Within HISS, B5P2As2Sb in R3m is found to have a unit cell volume (hexagonal axes, 30 atoms) of 403.0 Å³. Ag2CdGeTe2Se2 in #5 was studied in DFT (r2SCAN), where its unit cell volume equals 469.0 Å³ and its number of atoms in the cell equals 16. Within DFT-PBEsol, ScNi5In2 in I4/mmm is found to have a unit cell volume of 217.9 Å³ and a number of atoms in the cell of 16. Ga5As3Sb2 in R3m was studied in DFT-PBEsol, where its unit cell volume (hexagonal axes) equals 768.5 Å³, its number of atoms in the cell equals 30 and its volume per atom equals 25.62 Å³. intermetallic Ta2Pb in #139 was studied in DFT-PBEsol, where its unit cell volume (Z = 2) equals 116.6 Å³ and its volume per atom equals 19.44 Å³. Li5SmPb2 in I41/amd was studied in DFT (r2SCAN), where its unit cell volume (Z = 4) equals 644.5 Å³. Ca4C3S in P1 was studied in DFT (r2SCAN), where its unit cell volume (Z = 1) equals 160.7 Å³ and its volume per atom equals 20.09 Å³. Within DFT-PBEsol, barium iridium hydride (BaIrH6) in #166 is found to have a unit cell volume (hexagonal axes) of 273.6 Å³, a number of formula units Z of 3 and a volume per atom of 11.40 Å³.